First-principles data

| crystal | space group | theory | result |
|---|---|---|---|
| ZrTiGe2O8 | Immm | PBEsol | Hill shear modulus 111.9 GPa; modulus of elasticity (Hill average) 286.9 GPa; Poisson's ratio from the Hill-averaged bulk and shear moduli 0.282; longitudinal acoustic velocity (polycrystalline average) 8.254 km/s; speed of sound (shear waves, polycrystal) 4.546 km/s |
| InScSe<sub>4</sub>Tl<sub>2</sub> | P2/m | PET-OMat-S (machine-learned potential) | Hill shear modulus 20.51 GPa; modulus of elasticity (Hill average) 52.74 GPa; Poisson's ratio from the Hill-averaged bulk and shear moduli 0.286; longitudinal acoustic velocity (polycrystalline average) 3.202 km/s; speed of sound (shear waves, polycrystal) 1.753 km/s; Θ<sub>D</sub> (elastic) 192.8 K |
| ordered Zn<sub>0.75</sub>Cd<sub>0.25</sub>Sb<sub>2</sub> | P1 | PET-OMat-S (machine-learned potential) | Hill shear modulus 17.85 GPa; modulus of elasticity (Hill average) 45.75 GPa; largest normal-mode wavenumber at the simulation cell's Brillouin-zone center 184.4 cm^-1; enthalpy of mixing ΔH<sub>mix</sub> from the Pna21 end members ZnSb<sub>2</sub> and CdSb<sub>2</sub> 4.040 meV/atom; Poisson's ratio from the Hill-averaged bulk and shear moduli 0.281; longitudinal acoustic velocity (polycrystalline average) 3.337 km/s |
| Co<sub>3</sub>Ta<sub>2</sub>V | R-3m | PET-OMat-S (machine-learned potential) | Hill shear modulus 95.91 GPa; modulus of elasticity (Hill average) 249.7 GPa; C<sub>11</sub> 361.4 GPa; C<sub>12</sub> 128.6 GPa; C<sub>13</sub> 136.5 GPa; C<sub>33</sub> 361.7 GPa |
| BaK<sub>2</sub>O<sub>8</sub>W<sub>2</sub> | R-3m | CHGNet 0.3.0 (machine-learned potential) | Hill shear modulus 3.83 GPa; modulus of elasticity (Hill average) 10.84 GPa; C<sub>11</sub> 30.38 GPa; C<sub>12</sub> 17.53 GPa; C<sub>13</sub> 12.94 GPa; C<sub>33</sub> 46.24 GPa |
| Cs<sub>2</sub>F<sub>4</sub>Mn | I4/mmm | HSEsol | Hill shear modulus 15.99 GPa; modulus of elasticity (Hill average) 42.07 GPa; highest spin magnetic moment among all atomic sites 4.400 μ_B; Poisson's ratio from the Hill-averaged bulk and shear moduli 0.315; longitudinal acoustic velocity (polycrystalline average) 3.470 km/s; speed of sound (shear waves, polycrystal) 1.802 km/s |
| Ag<sub>3</sub>Al<sub>2</sub>Au<sub>3</sub> | P-62m | EAM (force field) | Hill shear modulus 14.02 GPa; modulus of elasticity (Hill average) 40.15 GPa; C<sub>11</sub> 104.5 GPa; C<sub>12</sub> 96.22 GPa; C<sub>13</sub> 78.90 GPa; C<sub>33</sub> 178.0 GPa |
| AgCu<sub>3</sub>Pb<sub>8</sub>Pt<sub>4</sub> | P-3m1 | MACE-MPA-0 (machine-learned potential) | Hill shear modulus 18.59 GPa; modulus of elasticity (Hill average) 50.18 GPa; C<sub>11</sub> 72.97 GPa; C<sub>12</sub> 43.05 GPa; C<sub>13</sub> 39.06 GPa; C<sub>33</sub> 122.8 GPa |
| Ta2WMo2C5 | P3m1 | PET-OMat-S (machine-learned potential) | Hill shear modulus 189.3 GPa; modulus of elasticity (Hill average) 474.7 GPa; C<sub>11</sub> 560.4 GPa; C<sub>12</sub> 177.5 GPa; C<sub>13</sub> 176.1 GPa; C<sub>33</sub> 727.3 GPa |
| ordered Ba<sub>0.25</sub>Ca<sub>0.75</sub>Si<sub>2</sub> | R32 | MACE-MPA-0 (machine-learned potential) | Hill shear modulus 19.22 GPa; modulus of elasticity (Hill average) 52.26 GPa; largest normal-mode wavenumber at the simulation cell's Brillouin-zone center 379.8 cm^-1; enthalpy of mixing ΔH<sub>mix</sub> from the P4332 end members BaSi<sub>2</sub> and CaSi<sub>2</sub> 8.243 meV/atom; Poisson's ratio from the Hill-averaged bulk and shear moduli 0.359; longitudinal acoustic velocity (polycrystalline average) 5.436 km/s |
| Ge<sub>2</sub>NbNi<sub>2</sub>Zr | Pmn2<sub>1</sub> | SevenNet-0 (machine-learned potential) | Hill shear modulus 41.06 GPa; modulus of elasticity (Hill average) 113.8 GPa; Poisson's ratio from the Hill-averaged bulk and shear moduli 0.386; longitudinal acoustic velocity (polycrystalline average) 5.211 km/s; speed of sound (shear waves, polycrystal) 2.243 km/s; Θ<sub>D</sub> (elastic) 304.9 K |
| Ge<sub>4</sub>W<sub>3</sub> | I4/mmm | SevenNet-0 (machine-learned potential) | Hill shear modulus 25.90 GPa; modulus of elasticity (Hill average) 73.75 GPa; C<sub>11</sub> 190.0 GPa; C<sub>12</sub> 168.1 GPa; C<sub>13</sub> 117.0 GPa; C<sub>33</sub> 268.8 GPa |